Simulation summary

Within r2SCAN+U, Rb3Np2O5F2 (Cmmm, no. 65) is found to have a mean Rb Bader volume of 24.9 Å^3, a mean Np Bader volume of 15.8 Å^3, a mean O Bader volume of 15.2 Å^3 and a mean F Bader volume of 17.6 Å^3.
ErCuSb2 (P4/nmm, no. 129) was studied in r2SCAN, where its mean Er Bader volume equals 16.7 Å^3, its mean Cu Bader volume equals 14.9 Å^3 and its mean Sb Bader volume equals 28.9 Å^3.
MgCoZn2 (I4/mmm) was studied in r2SCAN, where its mean Mg Bader volume equals 5.3 Å^3, its mean Co Bader volume equals 17.2 Å^3 and its mean Zn Bader volume equals 16.2 Å^3.
Within r2SCAN, double perovskite La2MgSnO6 is found to have a mean La Bader volume of 17.9 Å^3, a mean Mg Bader volume of 4.5 Å^3, a mean Sn Bader volume of 9.5 Å^3 and a mean O Bader volume of 13.3 Å^3.
Within r2SCAN, Y4SnN3 (P63/mmc) is found to have a mean Y Bader volume of 14.3 Å^3, a mean Sn Bader volume of 34.5 Å^3 and a mean N Bader volume of 16.5 Å^3.
Within r2SCAN, Zr3PdPt2InAl2 (Amm2, no. 38) is found to have a mean Zr Bader volume of 14.1 Å^3, a mean Pd Bader volume of 26.5 Å^3, a mean Pt Bader volume of 28.6 Å^3, a mean In Bader volume of 19.9 Å^3 and a mean Al Bader volume of 9.4 Å^3.
Within r2SCAN+rVV10, C8H6BrN (P-1, no. 2) is found to have a mean C Bader volume of 10.0 Å^3, a mean H Bader volume of 6.8 Å^3, a mean N Bader volume of 20.9 Å^3 and a mean Br Bader volume of 36.8 Å^3.
Within r2SCAN, RbCd3V3O11 (P21/c) is found to have a mean Rb Bader volume of 23.9 Å^3, a mean Cd Bader volume of 14.4 Å^3, a mean V Bader volume of 7.5 Å^3 and a mean O Bader volume of 15.1 Å^3.
Within r2SCAN+rVV10, Ga2TeSeS (Cc, no. 9) is found to have a mean Ga Bader volume of 15.1 Å^3, a mean Te Bader volume of 36.9 Å^3, a mean Se Bader volume of 32.1 Å^3 and a mean S Bader volume of 31.2 Å^3.
LiBiMgBr6 (P-31c, no. 163) was studied in r2SCAN+rVV10, where its mean Li Bader volume equals 4.2 Å^3, its mean Bi Bader volume equals 21.8 Å^3, its mean Mg Bader volume equals 5.9 Å^3 and its mean Br Bader volume equals 37.1 Å^3.
Zr5In3S (P63/mcm, no. 193) was studied in r2SCAN, where its mean Zr Bader volume equals 17.3 Å^3, its mean In Bader volume equals 28.8 Å^3 and its mean S Bader volume equals 19.9 Å^3.
KCuPuTeS2 (P21/m, no. 11) was studied in r2SCAN+rVV10, where its mean K Bader volume equals 20.9 Å^3, its mean Cu Bader volume equals 14.5 Å^3, its mean Pu Bader volume equals 19.5 Å^3, its mean Te Bader volume equals 41.9 Å^3 and its mean S Bader volume equals 30.7 Å^3.
Within r2SCAN, Nb2C (Pbcn, no. 60) is found to have a mean Nb Bader volume of 15.2 Å^3 and a mean C Bader volume of 11.6 Å^3.
TaRu3Al2 (P4/mmm, no. 123) was studied in r2SCAN, where its mean Ta Bader volume equals 12.2 Å^3, its mean Ru Bader volume equals 20.5 Å^3 and its mean Al Bader volume equals 5.6 Å^3.
TiCoRhGe (F-43m, no. 216) was studied in r2SCAN, where its mean Ti Bader volume equals 9.2 Å^3, its mean Co Bader volume equals 12.3 Å^3, its mean Rh Bader volume equals 17.6 Å^3 and its mean Ge Bader volume equals 14.6 Å^3.
Within r2SCAN, Cr2PtN (Pmmn, no. 59) is found to have a mean Cr Bader volume of 9.3 Å^3, a mean Pt Bader volume of 19.0 Å^3 and a mean N Bader volume of 9.3 Å^3.
Within r2SCAN, GdYZn2As2O2 (P4mm, no. 99) is found to have a mean Gd Bader volume of 15.8 Å^3, a mean Y Bader volume of 14.0 Å^3, a mean Zn Bader volume of 13.7 Å^3, a mean As Bader volume of 28.0 Å^3 and a mean O Bader volume of 12.9 Å^3.
La4Cu2Ag5 (P2/m, no. 10) was studied in r2SCAN, where its mean La Bader volume equals 24.0 Å^3, its mean Cu Bader volume equals 19.9 Å^3 and its mean Ag Bader volume equals 27.1 Å^3.
Sr2CuPtO6 (I4/m) was studied in r2SCAN+U, where its mean Sr Bader volume equals 15.7 Å^3, its mean Cu Bader volume equals 8.6 Å^3, its mean Pt Bader volume equals 11.1 Å^3 and its mean O Bader volume equals 12.1 Å^3.
La3GaSi (P21/m, no. 11) was studied in r2SCAN, where its mean La Bader volume equals 26.6 Å^3, its mean Ga Bader volume equals 30.0 Å^3 and its mean Si Bader volume equals 30.8 Å^3.
K5AmTaP4 (Cc, no. 9) was studied in r2SCAN+rVV10, where its mean K Bader volume equals 22.8 Å^3, its mean Am Bader volume equals 26.7 Å^3, its mean Ta Bader volume equals 16.4 Å^3 and its mean P Bader volume equals 40.8 Å^3.
Ta2VIr (P42/mmc) was studied in r2SCAN, where its mean Ta Bader volume equals 14.6 Å^3, its mean V Bader volume equals 11.4 Å^3 and its mean Ir Bader volume equals 23.3 Å^3.
Within r2SCAN, Ca2PtSi3 (P6/mmm, no. 191) is found to have a mean Ca Bader volume of 13.6 Å^3, a mean Pt Bader volume of 30.1 Å^3 and a mean Si Bader volume of 22.1 Å^3.
Within r2SCAN, NiIrZn (C2/m, no. 12) is found to have a mean Ni Bader volume of 10.9 Å^3, a mean Ir Bader volume of 16.6 Å^3 and a mean Zn Bader volume of 10.5 Å^3.